Computed values

r2SCAN gives ZrSbSe (Immm) an elastic-constant Debye temperature T_D of 315.0 K.
r2SCAN predicts that vanadium monosulfide (VS) (P-6m2) has an elastic-constant Debye temperature T_D of 691.8 K.